According to r2SCAN+D4, ScNbSe2I5 (F222, orthorhombic) has a density ρ of 4.82 g/cm3 and an energy above the lowest-energy combination of other phases of 30 meV/atom.